DFT results

Q: What does PET-OMAD-S (machine-learned potential) give for tetragonal AgAlZr2 (P4/mmm) (under uniaxial strain of +1.5% in the [110] direction)?
A: The V/N is 19.0 Å^3/atom.

Q: What does DFT (r2SCAN) give for Sc4Ir2Pt (R-3m)?
A: The electronic density of states near the Fermi level (within about 0.2 eV) is 0.510 states/eV per atom.

Task: estimate the DFT (r2SCAN) result for La2YIn9 (P4/mmm).
Answer: absorption cross section per unit volume of a small sphere in water from 400 to 700 nm 15 μm²/μm³ and absorption cross section per unit volume of a small sphere in water from 700 to 1350 nm 3.4 μm²/μm³

Q: What does DFT (r2SCAN) give for tetragonal CuSbSr (P4/nmm)?
A: The formation enthalpy is -0.74 eV per atom.